{"formula": "CuPt-ordered InGaSb2", "sg": "R3m, rhombohedral", "xc": "PBEsol", "unit cell volume (hexagonal axes) [Å³]": 379.2, "number of formula units Z": 3}